r²SCAN gives Ni6PSc12 [Im-3] a number of electrons per f.u. not assigned to any atom of 1.00.